Computed values

With r²SCAN, we obtain for Na₆ZnSe₃S (P6₃mc, No. 186) a unit cell volume (Z = 2) of 516.0 Å³. Calculations on hexagonal lutetium oxide with MACE-MPA-0 (machine-learned potential) yield a unit cell volume of 63.48 Å³ and a number of formula units Z of 1. Calculations on iridarsenite (iridium diarsenide) (P2₁/c, No. 14) with SevenNet-l3i5 (machine-learned potential) yield a unit cell volume (Z = 4) of 217.3 Å³. With r²SCANh, we obtain for Mg₁₆TiSn₇Ge₈P₃₂ (I-4, No. 82) a unit cell volume of 2980 Å³ and a number of atoms in the cell of 128. Calculations on C15 cerium dialuminide with PBE+D3 yield a unit cell volume of 483.1 Å³ and a number of formula units Z of 8. Calculations on Ga5N3Sb2 (R3m) with r²SCAN yield a unit cell volume (hexagonal axes, 30 atoms) of 511.0 Å³ and a volume per atom of 17.03 Å³. Calculations on LaNi₁₀Si₂ (P4/nmm, No. 129) with r²SCAN yield a unit cell volume of 315.4 Å³ and a number of atoms in the cell of 26. Calculations on NbCo₂Cu (P4/mmm, No. 123) with OFR2 yield a unit cell volume of 47.76 Å³, a number of formula units Z of 1 and a volume per atom of 11.94 Å³. With LDA, we obtain for Y2ScAlN4 (R-3m) a unit cell volume (hexagonal axes) of 281.5 Å³, a number of atoms in the cell of 24 and a volume per atom of 11.73 Å³. Calculations on tantalum disulfide (TaS₂) (R-3m, No. 166) with LDA yield a unit cell volume (hexagonal axes, Z = 3) of 166.8 Å³ and a volume per atom of 18.54 Å³. Calculations on LaScSb₂O₆ (R3m, No. 160) with LDA yield a unit cell volume (hexagonal axes, Z = 3) of 514.2 Å³. Calculations on Ga₄AlIn₃As₆Sb₂ (Cm, No. 8) with r²SCAN yield a unit cell volume of 844.0 Å³ and a number of formula units Z of 2. Calculations on LaPO4 (I41/amd) with r²SCAN yield a unit cell volume (Z = 4) of 331.0 Å³. Calculations on Y2MnCoPb2 (P-4m2) with PET-OMat-S (machine-learned potential) yield a unit cell volume of 139.6 Å³ and a number of atoms in the cell of 6. With r²SCAN, we obtain for Ce₂Mn₂Co₁₅ (R-3m, No. 166) a unit cell volume (hexagonal axes, Z = 3) of 739.9 Å³. Calculations on ordered WS₀.₇₅Se₁.₂₅ (P3m1, No. 156) with SCAN+rVV10 yield a unit cell volume of 234.9 Å³, a number of atoms in the cell of 12 and a volume per atom of 19.57 Å³. Calculations on Sn2CSi (P3m1) with SevenNet-l3i5 (machine-learned potential) yield a unit cell volume (Z = 1) of 87.15 Å³. With r²SCAN, we obtain for Lu₃Ni₂Ir₄B₃ (C2, No. 5) a unit cell volume (Z = 2) of 345.6 Å³. Calculations on FeV₂O₄ (Fd-3m, No. 227) with PBE yield a unit cell volume (56 atoms) of 594.7 Å³. Calculations on BaAl₂ZrO₆ (R32, No. 155) with PBEsol yield a unit cell volume (hexagonal axes) of 322.3 Å³, a number of formula units Z of 3 and a volume per atom of 10.74 Å³. With HSE06, we obtain for SrCu₂Ge₂ (I4/mmm, No. 139) a unit cell volume of 187.2 Å³, a number of formula units Z of 2 and a volume per atom of 18.72 Å³. With r²SCAN+U+rVV10, we obtain for AuVCl6 (Cmcm) a unit cell volume (Z = 4) of 803.8 Å³. Calculations on Nb₂Rh₂AlSb (I-42d, No. 122) with r²SCAN yield a unit cell volume (Z = 4) of 448.6 Å³. With WC, we obtain for GaAl₃N₄ (P-43m, No. 215) a unit cell volume of 85.99 Å³, a number of formula units Z of 1 and a volume per atom of 10.75 Å³.